Simulation summary

## hexagonal La₂O₃ (space group P3̄m1), Si_La-Zr_La
hybrid DFT (HSE06) results
remark: the host may rearrange around Si_La–Zr_La(+3)
(+3/+2) defect level above the top of the valence band: 0.46 eV
(+3/+2) defect level below the bottom of the conduction band: 4.85 eV

## LaGaOS₂ (space group Pbcm), Zr_La center
hybrid DFT (HSE06) results
(+1/0) defect level above the top of the valence band: 1.87 eV
(+1/0) defect level below the bottom of the conduction band: 1.17 eV
(0/−1) defect level above the top of the valence band: 2.51 eV
(0/−1) defect level below the bottom of the conduction band: 0.53 eV